{"formula": "Cs₅BaI₈", "sg": "I-4, tetragonal", "xc": "r2SCAN+rVV10", "dNN(Ba–I) [Å]": 3.56, "dNN(Cs–I) [Å]": 3.76}
{"formula": "a-SiO₂ deposited on InAlAs₂", "xc": "r2SCAN with hybrid band edges", "remark": "a learned potential made the glass; this method failed its lab check", "CBO (barrier for electrons) [eV]": 3.453, "VBO (barrier for holes) [eV]": 5.015}
{"formula": "CuZn₂GaTe₄", "sg": "I-42m, tetragonal", "xc": "HSE06 + SOC", "thermopower of the undoped material at 900 K assuming DOS-proportional scattering [μV/K]": -275}
{"formula": "C₁₀H₁₀Br₂N₂O₃", "sg": "P-1, triclinic", "xc": "r2SCAN+rVV10 shifted to the HSE06 gap", "real part of the refractive index at 589 nm with the electric field 60° off the b axis": 1.58, "refractive index n for 589 nm light polarised at 22° to the c axis": 1.84, "n(589 nm) at 26° from the a axis": 1.93}
{"formula": "VCo₂Ni", "sg": "R-3m, rhombohedral", "xc": "r²SCAN", "% change in a per 1% change in cell volume": 0.31, "percentage lattice strain Δc/c at 1% volume dilatation": 0.39}
{"formula": "ZrCoRhAl", "sg": "F-43m, cubic", "xc": "r²SCAN", "bulk elastic modulus [GPa]": 173}
{"formula": "Ti2Ga on BeTe(110)", "xc": "r2SCAN with HSE06 band edges", "remark": "this method failed its lab check", "n-SBH [eV]": 1.29, "p-SBH [eV]": 1.12}
{"formula": "ScInGaN3", "sg": "P3m1", "case": "Zr substituting for Sc (site 2 of 2), 1 in 6", "xc": "r²SCAN", "lattice constant a [Å]": 3.428, "lattice constant c [Å]": 16.44, "⟨d⟩ from the doped site to its 4 NNs [Å]": 2.066, "ΔV_atom/V_atom [%]": 1.177}